Simulation summary

[r2SCAN+rVV10] Ba3Au2 [#166]: ε_2 at 3 eV excluding the intraband (Drude) term = 0.84, ε_2 at 5 eV excluding the intraband (Drude) term = 4.7
[r2SCAN] La3Ni8Al [#160]: La 5d projected DOS at the Fermi level (states/eV per La atom) = 0.41, La 4f projected DOS at the Fermi level (states/eV per La atom) = 0.057, Ni 3d projected DOS at the Fermi level (states/eV per Ni atom) = 0.50, Al 3p projected DOS at the Fermi level (states/eV per Al atom) = 0.52
[r2SCAN] Ru4RhGa5 [#123]: Ru 4d projected DOS at the Fermi level (states/eV per Ru atom) = 1.43, Rh 4d projected DOS at the Fermi level (states/eV per Rh atom) = 0.40, Ga 4s projected DOS at the Fermi level (states/eV per Ga atom) = 0.017, Ga 4p projected DOS at the Fermi level (states/eV per Ga atom) = 0.12
[r2SCAN+rVV10] KDy2Cl7 [#14]: G-modulus = 6.9 GPa, Young's modulus of elasticity = 18.6 GPa, Poisson ratio (ν) = 0.35, theoretical density = 3.82 g/cm3, modulus of hydrostatic compression = 16.3 GPa, A^U = 8.6
[r2SCAN] La3BiSe2 [P-3m1]: volume per atom = 31.1 Å³/atom
[r2SCAN] CaY4Si3O13 [#173]: electron effective mass m* = 2.60 mₑ
[r2SCAN] Mg2Au6Sn [#12]: d_NN(Mg–Au) = 2.79 Å, d_NN(Au–Sn) = 2.87 Å
[PBEsol+DMFT] CoPt5 [P4/mmm]: largest screened d-shell local moment in the paramagnetic phase = 1.497 Bohr magnetons, largest unscreened (instantaneous) d-shell local moment = 1.873 Bohr magnetons, quasiparticle mass enhancement = 2.087
[r2SCAN] TlAlF4 [C2/c]: stiffness matrix element C46 = -11.3 GPa
[PBEsol] In12C2P3N [P1], -1.2% biaxial strain in the (001) plane: volume per atom = 19.9 Å³/atom
[r2SCAN] Na2W2O7 [#64]: E_f = -2.34 eV/atom; vs lab value: formation enthalpy -2401 kJ/mol
[r2SCAN + SOC] Tm2O2(CN2) [P-3m1], holes: Seebeck coefficient at 300 K and a carrier concentration of 1e+18 cm⁻³ = 721 uV/K, Seebeck coefficient at 300 K and a carrier concentration of 1e+19 cm⁻³ = 523 uV/K, Seebeck coefficient at 300 K and a carrier concentration of 1e+20 cm⁻³ = 324 uV/K, Seebeck coefficient at 300 K and a carrier concentration of 1e+21 cm⁻³ = 135 uV/K
[PBEsol] MoSi3C4 [#156]: B_0 = 225 GPa
[r2SCAN] WFeIr6 [P4/mmm]: G-modulus = 209 GPa, Young's modulus of elasticity = 521 GPa, Poisson ratio (ν) = 0.25, theoretical density = 20.4 g/cm3, modulus of hydrostatic compression = 342 GPa, A^U = 0.48
[rVV10] Sn3S4Te2 [P3m1]: lowest Γ-point phonon frequency excluding acoustic modes (imaginary reported as negative) = 17.35 cm⁻¹
[r2SCAN] CaEu2MoO6 [#14]: Bader volume averaged over Ca sites = 10.9 Å^3, Bader volume averaged over Eu sites = 16.7 Å^3, Bader volume averaged over Mo sites = 8.9 Å^3, Bader volume averaged over O sites = 13.5 Å^3
[r2SCAN+rVV10] Ag2Au3S3 [#5]: L* value = 58, color coordinate a* = 1, color parameter b* = -9, chroma C* = 9
[r2SCAN] Y3ScO6 [#148]: cell parameter a = 9.444 Å, lattice parameter c = 10.96 Å, theoretical density = 4.800 g/cm3, mean nearest-neighbor separation = 2.151 Å
[r2SCAN] CaSnRuO6 [#163], 600 K (remark: metallic, and in good metals electrons carry most of the heat; the lattice part leaves out scattering by electrons, so may be too high): κ_L along a = 2.8 W/m·K, lattice thermal conductivity along [010] = 2.8 W/m·K, κ_L along c = 1.5 W/m·K
[r2SCAN] Cs2SmReN4 [#11]: volume per atom = 22.0 Å³/atom
[MACE-MPA-0+D3(BJ) (machine-learned potential)] Sr2ScNbO6 [#225]: arithmetic mean of the Voigt and Reuss shear moduli = 90.00 GPa, VRH Young's modulus = 225.4 GPa, single-crystal elastic constant C11 = 300.2 GPa, single-crystal elastic constant C12 = 77.52 GPa, single-crystal elastic constant C44 = 78.03 GPa, Poisson's ratio (Voigt–Reuss–Hill average) = 0.252
[r2SCAN] LiZn(CO3)(OH) [Pmn21], at 300 K: constant-volume volumetric heat capacity ρc_v = 2.39 MJ/(m³ K)
[r2SCAN+rVV10] Tl2BiP2S7 [C2/c]: stiffness matrix element C44 = 6.0 GPa, stiffness matrix element C55 = 4.7 GPa, stiffness matrix element C66 = 9.8 GPa, stiffness matrix element C15 = -4.2 GPa, stiffness matrix element C25 = -1.6 GPa, stiffness matrix element C35 = 2.8 GPa
[r2SCAN] La5Ru2Ag2 [Cmce]: main component V_zz of the EFG tensor at Ru = 3.05 ×10²¹ V/m², ruthenium electric field gradient (EFG) asymmetry parameter = 0.95, magnitude of e²qQ/h at the Ru site = 33.9 MHz, highest pure quadrupole resonance frequency of ruthenium = 9.04 MHz, main component V_zz of the EFG tensor at Ag = 2.67 ×10²¹ V/m², silver electric field gradient (EFG) asymmetry parameter = 0.77